DFT results

* TaNbRuCo3 [R3m, #160]: TPSS (remark: doubtful: it includes the strain energy of another functional's geometry) enthalpy of formation -0.14 eV per atom
* HfMn2Si2 [I4/mmm, #139]: r2SCAN magnitude of e²qQ/h at the Mn site 25.9 MHz, highest Mn NQR frequency 7.76 MHz, principal component of the electric field gradient at the silicon site 0.39 ×10²¹ V/m², asymmetry parameter of the electric field gradient at Si 0.00
* Sc8SbTe3 [Pm, #6]: r2SCAN G 44.3 GPa, E-modulus 110 GPa, Poisson's ratio 0.25, volumetric mass density 5.02 g cm⁻³, bulk modulus B 72.9 GPa, elastic anisotropy (universal index) 0.30
* MnFeAs4 [P2/m, #10]: r2SCAN elastic tensor component C46 7.5 GPa
* BaTiO3 [P21/m]: r2SCAN high-frequency dielectric constant 3.22, ionic permittivity 10.1, RI 1.80, birefringence δ 0.156, normal-incidence reflectance below the band gap 0.081, optical polarizability 9.77 Å³ per formula unit; vs experiment: BaTiO3 (P4mm): electronic permittivity = 5.4, size of the birefringence = 0.07 (single crystal); BaTiO3 (tetragonal, P4mm): refractive index = 2.3 (mean index)
* AsS (arsenic(II) sulfide) [P212121, #19]: HSE06 calculated energy band gap 2.43 eV; vs experiment: AsS (realgar, P21/c): band gap = 2.5 eV
* V5MoSi2 [P-4m2, #115]: r2SCAN compression modulus 218 GPa
* Pnma SrRuO3(010) on P4/nmm LaOF(001): r²SCAN+rVV10 with HSE06 band edges (remark: this method failed a lab check: a barrier's change between two metals on one substrate) Schottky barrier to the conduction band 4.70 eV, Schottky barrier to the valence band 1.69 eV
* RbTaSi3O9 [P-6c2, #188]: r2SCAN cell volume per atom 14.3 Å³ per atom
* Nb3CoB7 [Cmcm, #63]: r2SCAN elastic tensor component C44 188 GPa, elastic tensor component C55 201 GPa, elastic tensor component C66 181 GPa
* amorphous Ge31Se53Te16: r²SCAN+rVV10 (remark: a learned potential made the glass; this method failed its lab check; its conductivities tend to be low) k_AF (T = 600 K) 0.151 W/m·K
* SnW2O8 [P2/c], holes: HSE06+SOC (remark: The holes are so heavy that they may hop rather than move in bands, which the calculation assumes) maximum S²σ/τ at 300 K 15 ×10¹⁰ W/(m K² s), maximum S²σ/τ at 600 K 19 ×10¹⁰ W/(m K² s), maximum S²σ/τ at 900 K 20 ×10¹⁰ W/(m K² s)
* P2/c ZnWO4(010) on Pmc21 ScAlN2(010) [wurtzite (10-10)], fit 2: r²SCAN+rVV10 ideal work of separation (W_sep) 1.27 J m⁻², shortest film–substrate distance 1.92 Å, potential step due to the interface dipole 0.876 eV
* Ti2VSi3 [Amm2], at 4 GPa: PBEsol cell volume per atom 13.3 Å³ per atom
* Mg2Zn3SSe4 [R3m], -1.5% biaxial strain in the (10-10) plane: r2SCAN cell volume per atom 23.0 Å³ per atom
* VRe2O8 [P-3m1, #164]: vdW-DF2 enthalpy of formation -2.08 eV per atom
* P-3m1 La2O3(0001) on Fm-3m HfO2(111): r²SCAN+rVV10 with HSE06 band edges ΔE_v (La2O3 relative to HfO2) 0.990 eV, ΔE_c (La2O3 relative to HfO2) 0.832 eV
* Ag2HgSnSe3S [Cm]: HSE06 calculated energy band gap 0.61 eV
* rock-salt aluminium nitride, antisite N on the Al sublattice (N(Al)): r²SCAN with HSE06 band edges zero-phonon line for electron capture in charge state -2 3.04 eV, structural relaxation energy after a defect of charge -2 captures an electron 1.08 eV, average phonon energy ⟨ħω⟩ for electron trapping at a defect of charge -2 142 meV, lower bound to the Huang-Rhys S factor for electron capture at a centre in charge state -2 7.6, classical electron capture barrier for charge state -2 0.90 eV, PL band maximum ħω_max for radiative capture of a CBM electron in charge state -2 1.97 eV
* RuRhPd2 [R3m, #160]: r2SCAN average volume of ruthenium atoms by Bader partitioning 13.7 Å³, average volume of rhodium atoms by Bader partitioning 14.0 Å³, average volume of palladium atoms by Bader partitioning 14.7 Å³
* Ac2SiI2 [R-3m, #166], at a temperature of 300 K: r²SCAN+rVV10 median phonon group velocity (heat-carrying modes, κ_max direction) 1.2 km s⁻¹, τ_median of heat carriers along the axis of largest κ 24 ps
* TiF3 (titanous fluoride) [C2/c, #15]: r²SCAN+U effective mass of holes at 17° to the ab-plane normal 8.4 m_0, hole mass along the b-axis 19 m_0, hole mass 17° off the a-axis 31 m_0
* ZnIn2Sb2Te [P3m1, #156]: r²SCAN+rVV10 cell volume per atom 32.6 Å³ per atom
* CaMnIn4S8 [R3m, #160]: r2SCAN K/μ 4.23, compressional wave velocity 4.64 km s⁻¹, transverse sound velocity 1.97 km s⁻¹, mean sound velocity v_m 2.22 km s⁻¹, θ_Debye 231 K, minimum phonon thermal conductivity 0.58 W/m·K